Computed values

Calculations on K2LaAcO4 (potassium lanthanum actinium oxide) (#10) with DFT-r2SCAN yield an average electron effective mass of 0.63 m_0.